Computed values

r2SCAN+rVV10 gives amorphous 36.7TiO$_2$-31.1PbO-11.1Nb$_2$O$_5$-21.1SiO$_2$ (mol%) (remark: a learned potential made the glass; the cells have voids) an electronic dielectric constant ε$_{el}$ of 4.26 and a static dielectric constant (electronic + ionic) of 19.7. r2SCAN+rVV10 predicts that glassy Zr24.7Al6.6Hf5.4La1.9O38N23.3 (remark: a learned potential made the glass) has an electronic dielectric constant ε$_{el}$ of 5.44 and a static dielectric constant (electronic + ionic) of 23.5. r2SCAN+rVV10 gives amorphous Si57B24Al19 oxide (remark: a learned potential made the glass; the cells have voids) an electronic dielectric constant ε$_{el}$ of 2.23 and a static dielectric constant (electronic + ionic) of 4.22. r2SCAN+rVV10 predicts that amorphous 61TiO$_2$-39HfO$_2$ (mol%) (remark: a learned potential made the glass) has an electronic dielectric constant ε$_{el}$ of 5.10 and a static dielectric constant (electronic + ionic) of 26.1. r2SCAN+rVV10 gives amorphous 57.5Ta$_2$O$_5$-26.8TiO$_2$-15.7SiO$_2$ (mol%) (remark: a learned potential made the glass) an electronic dielectric constant ε$_{el}$ of 4.25 and a static dielectric constant (electronic + ionic) of 20.3. r2SCAN+rVV10 gives amorphous 52.8SiO$_2$-32.1BaO-11.4GeO$_2$-3.6B$_2$O$_3$ (mol%) (remark: a learned potential made the glass) an electronic dielectric constant ε$_{el}$ of 2.63 and a static dielectric constant (electronic + ionic) of 7.91.